First-principles data

AlInCdTe₄ (Pc) by r²SCAN -> cell volume 484.8 Å³, number of formula units Z 2, volume per atom 34.63 Å³
C16H11IO (P1) by r2SCAN+D3(BJ) -> cell volume 315.6 Å³, number of atoms in the cell 29
AuAgGe₂Se₂S₄ (Cm) by rVV10 -> cell volume (20 atoms) 483.2 Å³, volume per atom 24.16 Å³
Mg2RhCu3 (R-3m) by r²SCAN -> cell volume (hexagonal axes, 18 atoms) 259.9 Å³
Sn₃ZrTe₈ (R3̄m) by AM05 -> cell volume (hexagonal axes) 1138 Å³, number of formula units Z 3, volume per atom 31.61 Å³
TaHfAsP (P6₃mc) by r²SCAN -> cell volume (8 atoms) 142.1 Å³, volume per atom 17.76 Å³
GaZn₂Y₂ (Cmmm) by r²SCAN -> cell volume (10 atoms) 209.8 Å³
(NH3OH)N5·2H2O (P21/c) by HSE06+D3 -> cell volume (68 atoms) 620.8 Å³
K2Si2O5 (Cc) by revPBE+D3 -> cell volume 1656 Å³, number of formula units Z 12
SnCdO₂ (P4/nmm) by PET-OMat-S (machine-learned potential) -> cell volume 166.4 Å³, number of formula units Z 2
KYHf2O6 (P4/mmm) by GGA-PBEsol -> cell volume 132.5 Å³, number of atoms in the cell 10
Ti₄N₃ (I4/mmm) by GGA-PBEsol -> cell volume 147.6 Å³, number of formula units Z 2
Pt₄Mo (I4/m) by OFR2 -> cell volume 150.3 Å³, number of formula units Z 2, volume per atom 15.03 Å³
Ti₂NbHfC₄ (P1̄) by r²SCAN -> cell volume 88.04 Å³, number of atoms in the cell 8
PbCsBr₃ (Cmcm) by GGA-PBEsol -> cell volume (20 atoms) 744.2 Å³
D022 Al₃Ti by HSE -> cell volume 125.3 Å³, number of atoms in the cell 8
BeSiP2 (P-4m2) by r²SCAN -> cell volume (Z = 1) 66.56 Å³
Hg4CdSe5 (I-4m2) by DFT-LDA -> cell volume 554.2 Å³, number of formula units Z 2, volume per atom 27.71 Å³
BaAg2PtSi (I4mm) by GGA-PBEsol -> cell volume 211.4 Å³, number of atoms in the cell 10
V₅Ge (Cmmm) by r²SCAN -> cell volume 159.8 Å³, number of formula units Z 2
Ge2ZrTiO6 (Pmm2) by vdW-DF-C09 -> cell volume (10 atoms) 130.3 Å³
Cd4HgS5 (I-4m2) by MACE-MPA-0 (machine-learned potential) -> cell volume 529.6 Å³, number of atoms in the cell 20
cubic SnBaO₃ by revTPSS -> cell volume (5 atoms) 71.80 Å³
Ga₄PBiSb₂ (P4̄2m) by PET-OMat-S (machine-learned potential) -> cell volume (8 atoms) 227.2 Å³